Simulation summary

r²SCAN predicts that HfTiRhCu3 (space group P4mm) has a unit cell volume (Z = 1) of 86.24 Å³.

r²SCAN gives Li5PSe (space group R3m) a unit cell volume (hexagonal axes) of 324.4 Å³ and a number of atoms in the cell of 21.

PET-OMat-S (machine-learned potential) gives Ni2GeSi (space group P21) a unit cell volume of 98.63 Å³ and a number of atoms in the cell of 8.

HSE06 gives HfRuRhIn (space group F-43m) a unit cell volume (16 atoms) of 262.9 Å³ and a volume per atom of 16.43 Å³.

r²SCAN gives V4SiB4 (space group Immm) a unit cell volume (18 atoms) of 167.6 Å³.

rSCAN gives IrPdGe2 (space group Pmc21) a unit cell volume of 127.0 Å³ and a number of formula units Z of 2.

N12 gives Na2Be2PAs (space group P-6m2) a unit cell volume of 104.1 Å³ and a number of atoms in the cell of 6.

HSE06 predicts that SrCaMgAsP (space group Cmc21) has a unit cell volume of 512.3 Å³ and a number of formula units Z of 4.

r2SCAN+D4 predicts that Li2RbPSe2S2 (space group Fmm2) has a unit cell volume of 762.8 Å³, a number of formula units Z of 4 and a volume per atom of 23.84 Å³.

PET-OMat-S (machine-learned potential) predicts that VIr3 (space group Pm-3m) has a unit cell volume (Z = 1) of 56.42 Å³.

r²SCAN predicts that Mg5Fe2O8 (space group P-3m1) has a unit cell volume of 154.8 Å³ and a number of atoms in the cell of 15.

r²SCAN predicts that Sr2CdBi2 (space group Cmc21) has a unit cell volume of 715.1 Å³ and a number of formula units Z of 4.

r²SCAN gives Tl2HgSnTe4 (space group I-42m) a unit cell volume of 542.6 Å³, a number of formula units Z of 2 and a volume per atom of 33.91 Å³.

HSE06 predicts that Zn4Se3S (space group P-43m) has a unit cell volume of 178.6 Å³ and a number of atoms in the cell of 8.

r²SCAN predicts that LaPdGa2 (space group Cmcm) has a unit cell volume (Z = 4) of 341.2 Å³.

r2SCAN+D3(BJ) predicts that NbCdI4 (space group C2/m) (remark: doubtful: the cells may be in different spin or electronic states, so their differences needn't come from the stated change) has a unit cell volume of 404.6 Å³ and a number of formula units Z of 2.

r²SCAN gives La16NiAu23Al7At (space group P1) a unit cell volume (48 atoms) of 1166 Å³ and a volume per atom of 24.30 Å³.

LDA gives RbKBaSrCl6 (space group R3) a unit cell volume (hexagonal axes) of 936.7 Å³, a number of atoms in the cell of 30 and a volume per atom of 31.22 Å³.

r²SCAN predicts that LuMoGe (space group Amm2) has a unit cell volume (Z = 6) of 339.5 Å³.

r²SCAN gives SrIrGa4 (space group Pmma) a unit cell volume of 233.9 Å³, a number of formula units Z of 2 and a volume per atom of 19.49 Å³.

HSE06 gives Ti5Cd3 (space group Cmmm) a unit cell volume of 290.0 Å³ and a number of atoms in the cell of 16.

r2SCAN+rVV10 predicts that V2Ru3Zn (space group P4/mmm) has a unit cell volume of 79.92 Å³ and a number of formula units Z of 1.

PET-MAD-S 1.6+D3(BJ) (machine-learned potential) gives GaAlN2 (space group P3m1) a unit cell volume (8 atoms) of 86.38 Å³ and a volume per atom of 10.80 Å³.

r²SCAN predicts that Ba5Ca (space group P63/mmc) has a unit cell volume (Z = 2) of 763.8 Å³.